Task: estimate the r2SCAN+rVV10 result for TaSe2 (P63/mmc) (layer: kind 1 of 2).
Answer: bulk layer spacing d 6.34 Å and shortest interatomic distance between layers 3.64 Å